Computed values

melt-quenched amorphous germanium-arsenic-tellurium-selenium (26 at.% Ge, 44 at.% As, 21 at.% Te and 9 at.% Se); r²SCAN with HSE06's shift (remark: a learned potential made the glass); refractive index at a wavelength of 1550 nm: 4.225
melt-quenched amorphous Si3Te7; r²SCAN with HSE06's shift (remark: a learned potential made the glass); refractive index at a wavelength of 1550 nm: 2.972
melt-quenched amorphous arsenic-tellurium-sulfur (14 at.% As, 54 at.% Te and 32 at.% S); r²SCAN with HSE06's shift (remark: a learned potential made the glass); refractive index at a wavelength of 1550 nm: 4.165
melt-quenched amorphous germanium-antimony-selenium (18 at.% Ge, 6 at.% Sb and 76 at.% Se); r²SCAN with HSE06's shift (remark: a learned potential made the glass); refractive index at a wavelength of 1550 nm: 2.624
melt-quenched amorphous germanium-antimony-tellurium-sulfur (34 at.% Ge, 20 at.% Sb, 30 at.% Te and 16 at.% S); r²SCAN with HSE06's shift (remark: a learned potential made the glass); refractive index at a wavelength of 1550 nm: 4.543
amorphous Si20Te80; r²SCAN with HSE06's shift (remark: a learned potential made the glass); refractive index at a wavelength of 1550 nm: 3.607
amorphous Ge12Te49Se39; r²SCAN with HSE06's shift (remark: a learned potential made the glass); refractive index at a wavelength of 1550 nm: 3.760
melt-quenched amorphous arsenic-tellurium-selenium (26 at.% As, 28 at.% Te and 46 at.% Se); r²SCAN with HSE06's shift (remark: a learned potential made the glass); refractive index at a wavelength of 1550 nm: 3.374
melt-quenched amorphous arsenic-antimony-phosphorus-selenium (13 at.% As, 22 at.% Sb, 10 at.% P and 55 at.% Se); r²SCAN with HSE06's shift (remark: a learned potential made the glass); refractive index at a wavelength of 1550 nm: 3.123
melt-quenched amorphous germanium-antimony-tellurium (18 at.% Ge, 6 at.% Sb and 76 at.% Te); r²SCAN with HSE06's shift (remark: a learned potential made the glass); refractive index at a wavelength of 1550 nm: 4.520
melt-quenched amorphous silicon-selenium (17 at.% Si and 83 at.% Se); r²SCAN with HSE06's shift (remark: a learned potential made the glass); refractive index at a wavelength of 1550 nm: 2.304